Se₂Ta in Fmm2; r2SCAN+rVV10; hole DOS mass m_dh: 5.5 m0; effective density of states in the valence band at 300 K: 3.2e+20 cm⁻³; VB1–VB2 splitting in the spin channel of the VBM: 0.14 eV